Calculated properties

With r²SCAN+rVV10, we obtain for S4SiSn2(100) surface in P21/c (Sn termination above S) a direction-averaged surface stress (tensile positive) of 0.1 N/m.
Calculations on cubic AsIn(110) surface in F-43m (AsIn termination above AsIn) with r²SCAN+rVV10 yield a direction-averaged surface stress (tensile positive) of 0.5 N/m.
With r2SCAN, we obtain for Ge3Y5(0001) surface in P63/mcm (a half-occupied layer of Y termination above Y3Ge3) a direction-averaged surface stress (tensile positive) of 0.2 N/m.
Calculations on Al3Ca2Zn(010) surface in Cm (Al3Ca2Zn termination above Al3Ca2Zn) with r2SCAN yield a direction-averaged surface stress (tensile positive) of 0.9 N/m.
Calculations on Ba3F2In2O5(001) surface in I4/mmm (F termination above Ba) with r2SCAN yield a direction-averaged surface stress (tensile positive) of 0.5 N/m.
Calculations on the (0001) surface of CoPdSb2 in P-3m1 (ending in half a plane of Pd over Sb) with r2SCAN yield a direction-averaged surface stress (tensile positive) of 1.1 N/m.
Calculations on HfMnSi(001) surface in Pnma (Mn termination above Si) with r2SCAN yield a direction-averaged surface stress (tensile positive) of 1.0 N/m.
With r²SCAN+rVV10, we obtain for orthorhombic S2Si(110) surface (S termination above S and 2 Si) a direction-averaged surface stress (tensile positive) of -0.1 N/m.